First-principles data

A15 SnZr3; phonons alone in PBEsol, at 300 K; electron mean free path at 300 K: 1.3 nm
PdSrAs in P63/mmc, #194; phonons alone in PBEsol, at 300 K; electron mean free path at 300 K: 4.5 nm
Ir4RbSi3 in P4/mmm, #123; phonons alone in PBEsol, at 300 K; electron mean free path at 300 K: 17.9 nm
CoSi in P-62m, #189; phonons alone in PBEsol, at 300 K; electron mean free path at 300 K: 16.1 nm